DFT results

We ran r²SCAN on ZrGe4SiN8 in I-4 (remark: doubtful: the cell is unstable against strain in DFT) and found that its elastic stiffness coefficient c11 is 186.3 GPa, its elastic stiffness coefficient c12 is 251.5 GPa, its elastic stiffness coefficient c13 is 154.5 GPa, its elastic stiffness coefficient c33 is 240.4 GPa and its elastic stiffness coefficient c44 is 97.27 GPa. When tetragonal CClN in P4/nmm is calculated with LDA, the elastic stiffness coefficient c11 is 10.51 GPa, the elastic stiffness coefficient c12 is 12.10 GPa, the elastic stiffness coefficient c13 is 4.19 GPa, the elastic stiffness coefficient c33 is 94.97 GPa and the elastic stiffness coefficient c44 is 5.68 GPa.